Calculated properties

- Cs₃Mn₂F₉ in Cm: r²SCAN+U+rVV10 unit cell volume 506.8 Å³, number of formula units Z 2
- Pb₃ZrTi₂O₉ in Cmmm: r2SCAN unit cell volume (Z = 2) 390.3 Å³, volume per atom 13.01 Å³